First-principles data

crystal; symmetry; theory; remark; result
Ba2ZnSbO6; Fm-3m, #225; DFT-HSE06; -; maximum absolute local magnetic moment on O (atomic-sphere integration) 0.17 μB
RbPbCuCl6; C2, #5; DFT-HSE06; -; "maximum absolute local magnetic moment on Cu (atomic-sphere integration) 0.66 μB; maximum absolute local magnetic moment on Cl (atomic-sphere integration) 0.18 μB; maximum absolute local magnetic moment on Pb (atomic-sphere integration) 0.18 μB"
CoFe2Br8; C2/m, #12; DFT-HSE06; -; "maximum absolute local magnetic moment on Fe (atomic-sphere integration) 3.89 μB; maximum absolute local magnetic moment on Co (atomic-sphere integration) 2.68 μB; maximum absolute local magnetic moment on Br (atomic-sphere integration) 0.18 μB"
Pb2Mo(PO4)(P2O7); P21/c; DFT-HSE06; -; maximum absolute local magnetic moment on Mo (atomic-sphere integration) 1.75 μB
Cu2NiTi3(PO4)6; P1, #1; DFT-HSE06; -; "maximum absolute local magnetic moment on Ni (atomic-sphere integration) 1.74 μB; maximum absolute local magnetic moment on Cu (atomic-sphere integration) 0.82 μB"
Nd2CoPtO6; P21/c, #14; DFT-HSE06; 4f moments left out; maximum absolute local magnetic moment on Co (atomic-sphere integration) 2.57 μB
Ag2PdAuCl6; P1; DFT-HSE06; -; "maximum absolute local magnetic moment on Au (atomic-sphere integration) 0.42 μB; maximum absolute local magnetic moment on Cl (atomic-sphere integration) 0.12 μB"
Ba5RhBr5; C2/m; DFT-HSE06; -; maximum absolute local magnetic moment on Rh (atomic-sphere integration) 0.26 μB
CsHgVBr6; C2, #5; DFT-HSE06; -; maximum absolute local magnetic moment on V (atomic-sphere integration) 1.83 μB
CaFe3Si4O12; C2, #5; DFT-HSE06; -; maximum absolute local magnetic moment on Fe (atomic-sphere integration) 3.51 μB
Mn5(AsO4)3Cl; P63/m, #176; DFT-HSE06; -; maximum absolute local magnetic moment on Mn (atomic-sphere integration) 4.31 μB
CaBi2IrO8; Cmmm; DFT-HSE06; -; "maximum absolute local magnetic moment on Ir (atomic-sphere integration) 0.91 μB; maximum absolute local magnetic moment on O (atomic-sphere integration) 0.19 μB"
C9H12Cl2CuN4; P-1, #2; DFT-HSE06; -; maximum absolute local magnetic moment on Cu (atomic-sphere integration) 0.68 μB
CuMn3O8; R-3m; DFT-HSE06; -; "maximum absolute local magnetic moment on Mn (atomic-sphere integration) 2.64 μB; maximum absolute local magnetic moment on Cu (atomic-sphere integration) 0.52 μB; maximum absolute local magnetic moment on O (atomic-sphere integration) 0.25 μB"
Mn3Cr3Te2O16; P1, #1; DFT-HSE06; -; "maximum absolute local magnetic moment on Mn (atomic-sphere integration) 3.29 μB; maximum absolute local magnetic moment on Cr (atomic-sphere integration) 2.43 μB"
AgNiAuF6; P-31c; DFT-HSE06; -; "maximum absolute local magnetic moment on Ni (atomic-sphere integration) 1.76 μB; maximum absolute local magnetic moment on Au (atomic-sphere integration) 1.01 μB; maximum absolute local magnetic moment on F (atomic-sphere integration) 0.17 μB"
Mn12O17F7; P1, #1; DFT-HSE06; -; "maximum absolute local magnetic moment on Mn (atomic-sphere integration) 3.55 μB; maximum absolute local magnetic moment on O (atomic-sphere integration) 0.13 μB"
RbRh4O8; C2/m; DFT-HSE06; -; "maximum absolute local magnetic moment on Rh (atomic-sphere integration) 0.36 μB; maximum absolute local magnetic moment on O (atomic-sphere integration) 0.30 μB"
CuCrF6; R-3, #148; DFT-HSE06; -; "maximum absolute local magnetic moment on Cr (atomic-sphere integration) 2.31 μB; maximum absolute local magnetic moment on Cu (atomic-sphere integration) 1.26 μB"
Bi3CoO6; Cmc21, #36; DFT-HSE06; -; "maximum absolute local magnetic moment on Co (atomic-sphere integration) 2.82 μB; maximum absolute local magnetic moment on O (atomic-sphere integration) 0.26 μB"
K4Cu3F10; I4/mmm, #139; DFT-HSE06; -; maximum absolute local magnetic moment on Cu (atomic-sphere integration) 0.87 μB
Li2VF4; Imma, #74; DFT-HSE06; -; maximum absolute local magnetic moment on V (atomic-sphere integration) 2.23 μB
Zn2GaV3O8; R-3, #148; DFT-HSE06; -; maximum absolute local magnetic moment on V (atomic-sphere integration) 1.54 μB
FeSc2SnO6; P1, #1; DFT-HSE06; -; maximum absolute local magnetic moment on Fe (atomic-sphere integration) 3.43 μB